monoclinic bismuth(III) telluride in C2/m, Na in an interstitial position (Na_i) by a hydrogen-like model (on r2SCAN+rVV10's band mass) (remark: a hydrogen-like estimate) -> donor ionisation energy (E_C − E_D) 0.00 eV, trap depth of the deepest defect level, relative to the nearest band edge 0.00 eV
cubic ordered Mg0.75Hg0.25Te in P-43m, Ag in an interstitial position (Ag_i) by r2SCAN+rVV10, against HSE06's band edges -> donor ionisation energy (E_C − E_D) 0.29 eV, acceptor ionisation energy (E_A − E_V) 1.70 eV, trap depth of the deepest defect level, relative to the nearest band edge 0.29 eV
orthorhombic BaZn2O3 in Cmc2_1, Li incorporated on the Zn sublattice (Li_Zn) by r2SCAN+rVV10, against HSE06's band edges -> donor ionisation energy (E_C − E_D) 3.17 eV, acceptor ionisation energy (E_A − E_V) 0.52 eV, trap depth of the deepest defect level, relative to the nearest band edge 0.52 eV
zinc-blende InSb in F-43m, interstitial N by a hydrogen-like model (on r2SCAN's band mass) (remark: a hydrogen-like estimate) -> donor ionisation energy (E_C − E_D) 0.00 eV, trap depth of the deepest defect level, relative to the nearest band edge 0.00 eV